{"compound": "Fe2Al2N", "space_group": "P-4m2, #115", "method": "DFT-r2SCAN", "net magnetic moment [μB per formula unit]": 4.77}
{"compound": "Ti2GaC MAX phase", "method": "DFT-PBEsol", "net magnetic moment [μB per formula unit]": 0.00}